Hf2V3Cu in R-3m, #166; r2SCAN; unit cell volume (hexagonal axes, Z = 3) 283.8 Å³
Ir2RhPt in Pmm2, #25; r2SCAN; unit cell volume 57.31 Å³; number of atoms in the cell 4
CsK2Br3 in P-3m1, #164; PET-MAD-S 1.6+D3(BJ) (machine-learned potential); conventional cell volume 232.6 Å³; number of atoms in the cell 6
Li3PaTi4O12 in Im-3, #204; r2SCAN; volume of the unit cell (40 atoms) 405.6 Å³; volume per atom 10.14 Å³